Simulation summary

r2SCAN+U gives Fe2YBaO5 (Pmma) an electron mass (along c) of 0.69 m_e, an electron mass (along a) of 1.4 m_e and an electron mass (along b) of 2.8 m_e.

r2SCAN meta-GGA gives IrCrLaO6 (P-31c) a mean spins with what they induce (Cr) of 2.32 μB and a mean spins with what they induce (Ir) of 2.27 μB.

r2SCAN meta-GGA gives BeCs4Sb2 (R-3m) a lowest optical phonon at the zone centre (negative if imaginary) of 24.75 cm⁻¹, a mean lattice thermal conductivity at 300 K of 0.521 W/(m K), a lattice thermal conductivity across the c axis at 300 K of 0.542 W/(m K), a lattice thermal conductivity along the c axis at 300 K of 0.480 W/(m K) and a mean lattice thermal conductivity at 300 K with a single isotope of each element of 0.522 W/(m K).

r2SCAN+rVV10 gives Al2MgSe4 (R-3m) an energy above hull of 23 meV/atom, a cohesive energy of 4.00 eV/atom and a density of 3.90 g/cm³.

r2SCAN+rVV10 predicts that the 189Os Mössbauer spectrum of Y6OsCl10 (P-1) has an isomer shift against a source of ¹⁸⁹Ir (Os) of -3.14 mm/s.

r2SCAN meta-GGA gives cubic double perovskite strontium magnesium tungstate a formation energy of -3.01 eV/atom.

r2SCAN meta-GGA gives Sn2Ni3Ba (P63/mmc) a states at the Fermi level per eV per atom of its element (Ba 5d) of 0.71, a states at the Fermi level per eV per atom of its element (Ni 3d) of 0.64, a states at the Fermi level per eV per atom of its element (Sn 5s) of 0.040 and a states at the Fermi level per eV per atom of its element (Sn 5p) of 0.34.

r2SCAN+rVV10 on a learned potential's paths predicts that vacancy-mediated sulfur self-diffusion in stibnite antimony trisulfide (ion charge: -2, path: the easiest) has a migration barrier of 0.67 eV.

HSE06 with spin–orbit coupling gives electrons in Hg4Te3S (P-4m2) a Seebeck coefficient at 900 K (doping 1e+18 per cm³) of -69 μV/K and a Seebeck coefficient at 900 K (doping 1e+19 per cm³) of -92 μV/K.

r2SCAN meta-GGA gives Co2Sc2Si2C (C2/m) a states at the Fermi level per eV per atom of its element (Sc 3d) of 0.67, a states at the Fermi level per eV per atom of its element (Co 3d) of 0.84, a states at the Fermi level per eV per atom of its element (Si 3p) of 0.23 and a states at the Fermi level per eV per atom of its element (C 2p) of 0.20.

When Fe0.2Co0.8 (alloy) is measured, the saturation moment per atom is 1.95 μB. r2SCAN with spin–orbit coupling predicts that Co4Fe (C2/m) has a magnetic anisotropy constant of 0.078 MJ/m³, a magnetic anisotropy energy of 0.0054 meV per magnetic atom, a magnetic anisotropy field of 0.089 T, a magnetic hardness parameter of 0.14, a bound on the energy product of 150 kJ/m³ and a spin magnetisation of 2.20 T.

DFT (PBEsol) predicts that PbCoRh2 (I4/mmm) has a lattice constant a of 4.039 Å, a lattice constant c of 7.309 Å, a density of 13.14 g/cm³, a mean distance to the nearest neighbour of 2.724 Å, a shortest distance from Pb to its first shell of neighbours of 2.724 Å and a longest distance from Pb to its first shell of neighbours of 2.856 Å.

r2SCAN+rVV10 gives C22H30N4O6 (P-1) a mean Bader charge (C) of 0.35 e, a mean Bader charge (H) of 0.14 e, a mean Bader charge (O) of -1.24 e and a mean Bader charge (N) of -1.08 e.

r2SCAN meta-GGA predicts that NiMnZr (Imma) has an absorption of a small sphere in water (400 to 700 nm) of 14 μm²/μm³ and an absorption of a small sphere in water (700 to 1350 nm) of 4.0 μm²/μm³.

r2SCAN meta-GGA predicts that BiNi4La2As3 (P-4m2) has an absorption of a small sphere in water (400 to 700 nm) of 16 μm²/μm³ and an absorption of a small sphere in water (700 to 1350 nm) of 7.7 μm²/μm³.

HSE06 hybrid DFT predicts that BeAg2SiTe4 (I-42m) has a lowest optical phonon at the zone centre (negative if imaginary) of 48.55 cm⁻¹.

r2SCAN meta-GGA gives YbPt2B (P6222) a states at the Fermi level of 1.35 per eV per atom.

r2SCAN meta-GGA predicts that AlLi2K3F9 (P-3m1) has a formation energy of -3.13 eV/atom.

r2SCAN meta-GGA gives Zr2N (P42/mnm) a plasma energy of 4.0 eV, a root mean square Fermi speed of 0.48 ×10⁶ m/s, a states of both spins at Fermi level of 0.43 per eV per atom, an electron phonon coupling lambda of 0.41, a transport electron phonon coupling of 0.43 and a phonon energy below which half of the transport coupling lies of 24 meV.

DFT (PBEsol) predicts that Pb2Ni2Np (I4/mmm) has a magnetic moment of 0.00 μB/atom.

r2SCAN+rVV10 gives Ho2SmRb3Te6 (C2/m) an electron mass (along b) of 0.42 m_e, an electron mass (along a) of 0.42 m_e and an electron mass (normal to the ab plane) of 0.72 m_e.

SevenNet-0 (machine-learned potential) predicts that GaCoCuSc (F-43m) (lattice fixed to that of ScIrCoGa) (remark: without LO-TO splitting) has a highest zone-center phonon of 205 cm-1.

r2SCAN meta-GGA predicts that Fe3W (Cmcm) has a density of 11.65 g/cm³, an energy above competing phases of 147 meV/atom, a cohesive energy of 5.34 eV/atom and a states at Fermi level of 0.70 per eV per atom.

r2SCAN+U predicts that V4TiFeO12 (C2) has a formation energy of -2.41 eV/atom.